PET-OMAD-S (machine-learned potential) predicts that AgCd [Pm-3m] has a unit cell volume (Z = 1) of 36.20 Å³.
r²SCAN gives Zn4Pd3Ti [P4/mmm] a unit cell volume (8 atoms) of 114.7 Å³.
r²SCANh gives Ce15B8N25 [R-3c] a cell volume (hexagonal axes) of 3666 Å³, a number of atoms in the cell of 288 and a volume per atom of 12.73 Å³.
PBE gives Sn4Au4Cs [P3m1] a unit cell volume of 257.3 Å³ and a number of atoms in the cell of 9.
vdW-DF2 gives Hg2SiS4 [I-42m] a cell volume V of 368.7 Å³, a number of atoms in the cell of 14 and a volume per atom of 26.34 Å³.
PBEsol predicts that cupric sulfide (CuS) [F-43m] has a volume of the unit cell (Z = 4) of 135.7 Å³.
HISS predicts that CsRbH2S2 [Pm] has a volume of the unit cell of 174.1 Å³ and a number of formula units Z of 1.
r²SCAN+rVV10 gives Bi4PtIr [P2/m] a unit cell volume (Z = 1) of 155.2 Å³.
PBE predicts that Ba2BiTaO6 [Pmm2] has a unit cell volume (Z = 1) of 182.8 Å³.
LDA predicts that Janus SnSSe [P3m1] has a cell volume V of 68.98 Å³, a number of formula units Z of 1 and a volume per atom of 22.99 Å³.
SevenNet-l3i5 (machine-learned potential) predicts that AlNi2Cd [P4/mmm] has a volume of the conventional unit cell (4 atoms) of 54.76 Å³ and a volume per atom of 13.69 Å³.
AM05 predicts that Li5H4F [R-3m] has a unit cell volume (hexagonal axes) of 242.4 Å³ and a number of atoms in the cell of 30.
r²SCAN+rVV10 predicts that Ag5PO4 [P-1] has a unit-cell volume of 1131 Å³ and a number of atoms in the cell of 80.
r²SCAN gives Pd2CuRb3F9 [C2/m] a cell volume V (Z = 2) of 455.4 Å³.
PBEsol gives Fe2MnMgN [P4/mmm] a cell volume V of 53.50 Å³ and a number of formula units Z of 1.
PBEsol predicts that CoNbTa2Zr2 [C2/m] has a volume of the conventional unit cell of 217.6 Å³, a number of formula units Z of 2 and a volume per atom of 18.13 Å³.
vdW-DF2 predicts that Ga2RbCsS4 [C2] has a cell volume V of 512.7 Å³ and a number of formula units Z of 2.
MACE-MPA-0 (machine-learned potential) predicts that Mo2WReNb8 [C2/m] has a conventional cell volume (24 atoms) of 412.0 Å³ and a volume per atom of 17.17 Å³.
PBEsol predicts that Cu2Au3Sn [P1] (remark: doubtful: the cells may differ in a second way, such as a distortion that only some of them made, so their differences needn't come from the stated change) has a unit-cell volume (6 atoms) of 97.38 Å³ and a volume per atom of 16.23 Å³.
r²SCAN+rVV10 predicts that TlKGe2Cl6 [C2/c] has a unit-cell volume (40 atoms) of 1155 Å³.
r²SCAN+rVV10 gives tantalum(IV) sulfide (TaS2) [Fmm2] a volume of the unit cell of 238.8 Å³, a number of atoms in the cell of 12 and a volume per atom of 19.90 Å³.
PET-MAD-S 1.6 (machine-learned potential) predicts that Mg5Se4Te [I-4m2] has a volume of the unit cell (20 atoms) of 554.6 Å³ and a volume per atom of 27.73 Å³.
LDA predicts that HgIr4Zr [F-43m] has a cell volume of 386.9 Å³ and a number of atoms in the cell of 24.
PBEsol, at 300 K with vibrations, on the crystal relaxed again in that gives cobalt triphosphide skutterudite a unit-cell volume of 449.6 Å³ and a number of atoms in the cell of 32.
r²SCAN+D3(BJ)+SOC predicts that potassium hexafluoroplatinate(V) (KPtF6) [R-3m] has a unit-cell volume (hexagonal axes, 24 atoms) of 351.3 Å³ and a volume per atom of 14.64 Å³.
PET-OMAD-S (machine-learned potential) gives Zn3Cd3S4Se2 [C2] a conventional cell volume of 548.9 Å³ and a number of formula units Z of 2.
r²SCAN gives Cu2FeCd3O6 [C2/m] a volume of the unit cell (Z = 2) of 277.9 Å³.
r²SCAN predicts that matlockite-type SrClF [P4/nmm] has a unit cell volume of 118.7 Å³, a number of formula units Z of 2 and a volume per atom of 19.78 Å³.
HSE06 gives FeTi3 [P63/mmc] a cell volume of 120.7 Å³ and a number of atoms in the cell of 8.
r²SCAN+rVV10 predicts that gold (Au) has a unit cell volume (4 atoms) of 68.86 Å³.
r²SCAN predicts that SnBa3Te3S [Cm] has a cell volume of 1249 Å³ and a number of atoms in the cell of 32.
MACE-MPA-0 (machine-learned potential) predicts that TaScBa2O6 [Pmm2] has a volume of the conventional unit cell of 145.4 Å³, a number of formula units Z of 1 and a volume per atom of 14.54 Å³.